| formula | symmetry | method | EFG asymmetry parameter η at the Sr site |
|---|---|---|---|
| tetragonal SrLa8 | I4/mmm | r2SCAN | 0.00 |